Calculated properties

When monoclinic K2Ca(SO4)2·H2O (P21/m) is calculated with DFT (r2SCAN), the elastic stiffness C11 is 75.2 GPa, the elastic stiffness C12 is 33.7 GPa, the elastic stiffness C13 is 16.5 GPa, the elastic stiffness C22 is 82.1 GPa, the elastic stiffness C23 is 22.4 GPa and the elastic stiffness C33 is 60.2 GPa.

We ran DFT (r2SCAN) on Ca2GaRuO6 (P21/c) and found that its elastic stiffness C46 is -4.9 GPa.